DFT results

According to r2SCAN+rVV10 shifted to the HSE06 gap, orthorhombic CH<sub>4</sub>FrN<sub>3</sub> (space group Pnma, No. 62) has a static refractive index n(0) of 1.78, an electronic dielectric constant of 3.17, a refractive index at 589 nm of 1.81, an optical anisotropy Δn in the long-wavelength limit of 0.126, a double refraction for 589 nm light of 0.142 and an Abbe coefficient of 39. According to GGA-PBEsol, the orthorhombic La<sub>2</sub>NiSb(010) surface (space group Pnma, No. 62) (d<sub>slab</sub> = 4.5 Å) has a calculated band gap of 0.0 eV.